Calculated properties

At the PBE level, orthorhombic UTiTe3 (Cmcm) shows a net magnetic moment of 3.73 μB/formula unit.
At the r2SCAN+D4 level, K3Cr2P3S12 (P21/c) (remark: in its own antiferromagnetic order) shows a total spin moment of 0.00 μB per formula unit.
According to r2SCAN+rVV10, cubic CaPtTe (F-43m) has a magnetic moment of 0.00 μB/formula unit.
At the r2SCAN level, hexagonal La3AgSnS7 (P6_3) shows a magnetic moment of 0.00 μB per formula unit.
According to r2SCAN, IrPd2Sb2Te (Pnma) has a net magnetic moment of 0.00 μB per formula unit.
According to r2SCAN, Sr2FeMoO6 (I4/m) has a M_tot of 4.0 μB per formula unit.
According to r2SCAN+U+rVV10, monoclinic CuAlF5 (C2/c) has a magnetic moment per formula unit of 0.00 μB.
At the r2SCAN level, monoclinic RuSi3 (C2/m) shows a total magnetic moment of 0.00 μB per formula unit.
According to PBEsol, rhombohedral ErNb4C5 (R-3m) (remark: 4f moments left out) has a total magnetic moment per formula unit of 0.00 μB.
At the r2SCAN level, cubic SrIn2O4 (Fd-3m) shows a total spin moment of 0.00 μB/formula unit.
At the r2SCAN level, rhombohedral Mn3Ni4AgO12 (R-3) (remark: another spin order may be lower) shows a M_tot per f.u. of 14.0 μB.
At the r2SCAN+rVV10 level, monoclinic CuMoTe2S6 (Pm) shows a M_tot of 0.00 μB per formula unit.
According to PBE+U, Fe3Bi4O6F6 (I-43m) (remark: another spin order may be lower) has a magnetic moment of 4.01 μB/formula unit.
According to SCAN, MnFePtNi9 (Amm2) (remark: another spin order may be lower) has a M_tot per f.u. of 13.55 μB.
According to r2SCAN, HfNbMo4 (C2/m) has a total spin moment of 0.00 μB/formula unit.
According to PBE, orthorhombic Ba2MnIr4Ge4 (Cmcm) has a magnetic moment of 0.00 μB per formula unit.
According to r2SCAN+rVV10, trigonal NaGa3SnP4 (P3m1) has a total spin moment of 0.00 μB per formula unit.
At the r2SCAN level, tetragonal NbSBr (I-4m2) shows a net magnetic moment of 0.00 μB/formula unit.
According to PBEsol+SOC, hexagonal FeNiAs (P-62m) (remark: another spin order may be lower) has a total spin moment of 1.36 μB/formula unit.
According to r2SCAN, Sr2BiInO6 (P21/c) has a magnetic moment per formula unit of 0.00 μB.
At the HSE06 level, tetragonal Ag2MgSiS4 (I-42m) shows a M_tot of 0.00 μB per formula unit.
According to r2SCAN, rhombohedral Rh3S8 (R-3) has a M_tot of 0.00 μB per formula unit.
According to PBEsol, tetragonal Fe5Zn4Si (P4/mmm) (remark: another spin order may be lower) has a total spin moment per formula unit of 8.84 μB.
At the r2SCAN level, monoclinic Ta4Ni3CuSi4 (Pm) shows a M_tot of 0.00 μB per formula unit.